First-principles data

| crystal | space group | system | theory | remark | result |
|---|---|---|---|---|---|
| Nb14MoSn | P4/mmm | - | r2SCAN meta-GGA | - | PDOS(E_F) of niobium 4d orbitals per eV per atom of Nb 1.02; PDOS(E_F) of molybdenum 4d orbitals per eV per atom of Mo 0.80; PDOS(E_F) of tin 5s orbitals per eV per atom of Sn 0.11; PDOS(E_F) of tin 5p orbitals per eV per atom of Sn 0.33 |
| Ca5AuSn4 | P4/mmm | - | r2SCAN meta-GGA | - | energy width ΔE of the hyperbolic window 0.00 eV; mean imaginary dielectric constant ε₂ due to interband transitions at wavelengths of 800 to 2500 nm 23 |
| rutile iridium oxide | - | - | r2SCAN+rVV10 | - | electronic density of states near the Fermi level (within about 0.2 eV) 0.483 states/eV per atom |
| Y2GaSn2 | C2/m | - | r2SCAN meta-GGA | - | Sn 5s orbital occupancy per atom 1.3; E_F-referenced center of mass of the occupied Sn 5s partial DOS -7.84 eV; Sn 5p orbital occupancy per atom 2.9; E_F-referenced center of mass of the occupied Sn 5p partial DOS -2.81 eV |
| Al5N2P2As | Imm2 | on the lattice of Ga5N2P2As | HSE06 hybrid DFT | - | calculated bandgap energy 1.79 eV |
| V5MnRu4 | P4/mmm | - | r2SCAN meta-GGA | - | EFG V_zz (Mn) 0.03 ×10²¹ V/m² |
| BiSn4S7 | Cm | - | r2SCAN+rVV10 | - | PDOS(E_F) of bismuth 6s orbitals per eV per atom of Bi 0.037; PDOS(E_F) of bismuth 6p orbitals per eV per atom of Bi 0.23; PDOS(E_F) of tin 5s orbitals per eV per atom of Sn 0.29; PDOS(E_F) of tin 5p orbitals per eV per atom of Sn 0.058; PDOS(E_F) of sulfur 3p orbitals per eV per atom of S 0.28 |
| (11-21) Hf3Nb2Ga3 surface | P63/mcm | - | r2SCAN meta-GGA | - | specific surface energy 2.32 J/m2 |
| CeAgAs2 | P4/nmm | - | r2SCAN meta-GGA | - | E_F-referenced center of mass of the occupied As 4s partial DOS -10.62 eV; As 4p orbital occupancy per atom 3.6; E_F-referenced center of mass of the occupied As 4p partial DOS -2.62 eV |
| Co4In3Ge | P4/mmm | at 10 GPa | HSE06 hybrid DFT | - | calculated bandgap energy 0.00 eV |
| Ca2FeTeO6 | P-1 | - | r2SCAN+U | - | electron DOS effective mass 0.51 mₑ; effective density of states at the conduction band edge at 300 K 9.1e+18 per cm³; energy separation to the next conduction band of the same spin 0.91 eV; hole effective mass 28 mₑ; m*_DOS,h 13 mₑ; effective density of states in the valence band at 300 K 1.1e+21 per cm³ |
| a-Ge32S68 | - | - | r2SCAN+rVV10 | a learned potential made the glass | optical dielectric constant 4.19; static dielectric constant κ 5.93 |
| Ba3WO5Cl2 | Cmcm | - | r2SCAN meta-GGA | - | B/G ratio 2.82; longitudinal wave speed c_L 3.60 km/s; transverse sound velocity 1.77 km/s; average sound velocity 1.98 km/s; Debye characteristic temperature 214 K; minimum lattice contribution to the thermal conductivity 0.52 W/mK |
| KLaTi2O6 | Imm2 | - | HSE06 hybrid DFT | - | density 5.203 g/cm3; average nearest-neighbor distance ⟨d_NN⟩ 2.036 Å; lattice parameter along the a axis 5.505 Å; cell length b 7.761 Å; c 5.523 Å; average distance from the Ti site to its 6 nearest neighbors 1.959 Å |
| BaAg2Ga5 | Immm | - | r2SCAN meta-GGA | - | (ρλ)_max (worst transport axis) 17.7 ×10⁻¹⁶ Ω m² |
| K2SrBe2F8 | R-3m | - | r2SCAN meta-GGA | - | K 3p orbital occupancy per atom 6.0; K 3p-band center vs. VBM (occupied states) -9.06 eV; F 2p orbital occupancy per atom 5.7; F 2p-band center vs. VBM (occupied states) -1.22 eV |